Computed values

Li2 O4 Te1 in P2/c was studied in r²SCAN, where its total magnetic moment equals 0.00 μB per formula unit.